formula	space group	system	theory	remark	result
chalcopyrite CdGeAs$_2$	-	electrons as charge carriers	r²SCAN with spin–orbit coupling	The undoped crystal's own electrons and holes change the coefficient by 10 μV/K or more up to 10¹⁸ per cm³ at 600 K and up to 10¹⁸ at 900 K, and the second set's often at heavier doping and lower temperature too. Those values hang on the gap, and on giving electrons and holes the same relaxation time. r2SCAN usually makes a gap too narrow. HSE06 gives these bands a gap of 0.52 eV	Seebeck coefficient at 900 K and a carrier concentration of 1e+18 cm⁻³ -102 μV/K; Seebeck coefficient at 900 K and a carrier concentration of 1e+19 cm⁻³ -102 μV/K
Cr$_2$Pt$_8$P	P4/mmm, tetragonal	-	r²SCAN	-	σ$_{abs}$/V for a small spherical nanoparticle in water at λ = 400–700 nm 11 μm²/μm³; σ$_{abs}$/V for a small spherical nanoparticle in water at λ = 700–1350 nm 4.0 μm²/μm³
RbPbCuBr$_4$	P2$_1$/m, monoclinic	-	r²SCAN+rVV10	-	copper electric field gradient (V$_{zz}$) 1.42 ×10²¹ V/m²; Cu-site field-gradient asymmetry parameter 0.66; size of the Cu NMR quadrupolar coupling C$_Q$ 7.57 MHz; maximum copper nuclear quadrupole resonance (NQR) frequency 4.05 MHz
Y4Rh7Sn6	Im-3m	-	r²SCAN	-	atomic volume 19.6 Å³ per atom
ScAlF$_6$	R$\bar{3}$, rhombohedral	temperature: 300	r²SCAN	-	κ$_{ph}$ ∥ c (300 K, BTE, r2SCAN) 6.90 W/(m·K)
TaGeAs	P4/nmm, tetragonal	-	r²SCAN	-	atomic volume 16.9 Å³ per atom
Rb3Ce2ThS6	C2/m	-	r²SCAN+rVV10	-	net spin moment 0.00 μB per atom
Pt dopant on the interfacial Ni site of the NiSi(010)/Si(001) contact	-	2D concentration of 1.69×10¹⁴ atoms per cm²	r²SCAN	an idealized interface; this method failed its lab check	electron Schottky barrier height 0.49 eV; Schottky barrier height to p-type material, φ$_{Bp}$ 0.29 eV
Cd3InS4	I-42m	-	PBEsol	-	bulk modulus 56 GPa
NiSbS (110) surface	P2$_1$3, cubic	terminated by S over Ni	r²SCAN	-	Δz of surface S (positive away from the slab center) -0.29 Å
Lu$_2$Ge$_2$O$_7$	P$\bar{1}$, triclinic	Mg-on-Lu substitution, lattice site 2i, frac. coords [0.23, 0.45, 0.24]	DD-RSH-CAM	further charges may be stable	E(0/1-) - E$_{VBM}$ 2.27 eV; E$_{CBM}$ - E(0/1-) 4.64 eV
Pt4SeS3	P-4m2	-	r²SCAN	-	rigidity modulus 32.5 GPa; elastic modulus 90.3 GPa; negative ratio of transverse to axial strain 0.39; D$_{calc}$ 10.2 g cm⁻³; bulk modulus (K) 128 GPa; universal elastic anisotropy (A$_U$) 3.2